{"formula": "Mn2FeO3", "sg": "C2/m", "xc": "r²SCAN+U", "mass density [g/cc]": 5.53}
{"formula": "cubic Sr₂Ge", "sg": "Fm-3m, cubic", "case": "temperature: 300", "xc": "Boltzmann equation in PET-MAD, on a structure that the potential relaxed and DFT didn't", "mean lattice thermal conductivity κ_L at 300 K (BTE, machine learning potential) [W/m-K]": 4.43, "lattice thermal conductivity along the most conductive direction at 300 K from the Boltzmann transport equation with a machine-learned potential [W/m-K]": 4.43, "lowest principal lattice thermal conductivity (LTC) at 300 K from a phonon BTE calculation with a machine learning potential (MLP) [W/m-K]": 4.43, "lattice thermal conductivity anisotropy ratio κ_max/κ_min at 300 K (BTE, machine-learned potential)": 1.00, "directionally averaged lattice thermal conductivity κ_L of the isotopically pure crystal at 300 K from the phonon BTE with an ML potential [W/m-K]": 4.48, "mean relative phonon linewidth at 300 K (BTE, machine-learning potential) [%]": 2.5}
{"formula": "Ga2Te3", "sg": "Cc", "xc": "r²SCAN+D4", "mass density [g/cc]": 5.53, "energy above the convex hull of competing phases [meV/atom]": -5, "experiment": "Ga2Te3 (sphalerite, F-43m): density 5.75 g/cm³"}
{"formula": "cubic Zn₄Te₃S", "sg": "P-43m, cubic", "xc": "PBEsol", "mass density [g/cc]": 5.487, "mean nearest-neighbour (NN) spacing [angstrom]": 2.471, "a [angstrom]": 5.894, "mean Te–neighbor distance (4 nearest neighbors) [angstrom]": 2.612, "mean S–neighbor distance (4 nearest neighbors) [angstrom]": 2.386}